According to r²SCAN, CuGaAl4Se8 in P-42m has a max. longitudinal piezo coefficient e of 0.09 C/m2, a largest longitudinal piezoelectric modulus d of 1.3 pC/N, a largest shear piezoelectric strain coefficient of 2.5 pC/N, a magnitude of the piezoelectric charge constant under hydrostatic pressure of 0.0 pC/N, a longitudinal piezoelectric g constant maximised over direction of 16.0 mV m/N and a max. thickness-mode k² of 0.1 %. According to r2SCAN+rVV10, AgCs$_3$O$_2$ in Pnnm has a bulk-to-shear modulus ratio of 2.52, a longitudinal wave velocity of 2.67 km/s, a S-wave velocity V$_S$ of 1.36 km/s, a Debye velocity of 1.52 km/s, a Debye temperature (Θ$_D$) of 149 K and a glass limit of κ$_{lat}$ of 0.33 W/m-K. At the r2SCAN with HSE06's shift level, amorphous N55Si45 at 2.443 g/cm³ (remark: a learned potential made the glass; this method failed a lab check: refractive index) shows a n at 633 nm of 1.989. According to r2SCAN+SOC, AlFe$_5$ in Cmmm has a spin part of the magnetisation of 2.05 T. According to r2SCAN+rVV10, the rhombohedral KBiS$_2$ (10$\bar{1}$1)/trigonal HfS$_2$ (0001) interface has a separation work of 0.19 J/m2, a shortest interatomic distance across the interface of 3.12 Å and an interface dipole of -0.60 eV. According to r²SCAN, Bi$_2$O$_5$B in Cmc2$_1$ has a bulk modulus B$_0$ of 84 GPa. According to r2SCAN+D3(BJ)-ATM, C$_2$CdN$_2$Se$_2$ in P2$_1$/c has a conduction-band effective mass of 0.98 m_e. According to DD-r2SCANH with spin-orbit coupling, Ta$_2$CaN$_4$ in Ama2 has a computed bandgap energy of 2.0 eV.